Simulation summary

MnNb2S6 [C2/m]; r2SCAN+rVV10; vibrational contribution to the entropy at 50 K 16.2 J/(mol K); vibrational contribution to the entropy at 100 K 56.7 J/(mol K); vibrational contribution to the entropy at 200 K 149.4 J/(mol K); vibrational contribution to the entropy at 298 K 223.2 J/(mol K); vibrational contribution to the entropy at 600 K 369.0 J/(mol K); vibrational contribution to the entropy at 1000 K 480.6 J/(mol K)
Cu2MgSiTe4 [I-42m]; r2SCAN+rVV10; Cv(50 K) 76.8 J/(mol K); Cv(100 K) 133.6 J/(mol K); Cv(200 K) 176.0 J/(mol K); Cv(298 K) 188.0 J/(mol K); Cv(600 K) 196.8 J/(mol K); Cv(1000 K) 198.4 J/(mol K)
zinc-blende GaSb, under an applied pressure of 2 GPa; PET-OMAD-S (machine-learned potential); mean coefficient of linear thermal expansion at room temperature 4.172 10⁻⁶/K; Grüneisen parameter at room temperature 0.502; isobaric heat capacity at room temperature 47.54 J/(mol K); standard entropy at 298.15 K 77.74 J/(mol K); vs observed: GaSb (F-43m) at ambient pressure: Grüneisen parameter = 0.75 (high-temperature value, thermal expansion), heat capacity = 11.6 cal/(mol K) (298 K, calorimetry), standard entropy = 18.18 cal/(mol K) (298.15 K); GaSb (zincblende, F-43m) at ambient pressure: linear thermal expansion coefficient = 6.9 10⁻⁶/K (300 K)
Mn3Zn22 [C2/m]; r²SCAN; convex hull distance ΔE_hull 21 meV per atom; cohesive energy per atom 1.71 eV atom⁻¹; DOS at the Fermi level 0.25 per eV per atom; bare electronic specific heat coefficient γ 14.8 mJ/(mol K²); ρ 7.37 g/cm³
YMg4Ag [Pmma]; r²SCAN; convex hull distance ΔE_hull 23 meV per atom; cohesive energy per atom 2.44 eV atom⁻¹; DOS at the Fermi level 0.49 per eV per atom; bare electronic specific heat coefficient γ 6.84 mJ/(mol K²); ρ 3.50 g/cm³
PdCuAsO [P4/nmm]; PBEsol+DMFT; electronic specific heat coefficient Cel/T 11.092 mJ/(mol K²)
VFePt6 [P4/mmm]; r²SCAN; convex hull distance ΔE_hull 0.0 meV per atom; cohesive energy per atom 5.85 eV atom⁻¹; DOS at the Fermi level 0.71 per eV per atom; bare electronic specific heat coefficient γ 13.36 mJ/(mol K²); ρ 18 g/cm³; formation energy per atom including spin-orbit coupling -0.404 eV atom⁻¹
FeCo [Amm2]; PBEsol+DMFT (remark: doubtful: the result may owe much to the strain of another method's geometry); electronic specific heat coefficient Cel/T 14.424 mJ/(mol K²)